| formula | space group | case | theory | result |
|---|---|---|---|---|
| MnPd3Ga2 | P4/mmm | - | r2SCAN | Ga 4p electron count per atom (filled states) 2.2; band center ε_4p − EF of occupied Ga states -4.32 eV |
| tetragonal LuNbO4 | I41/amd, no. 141 | under 6 GPa | HSEsol | calculated energy gap 5.59 eV |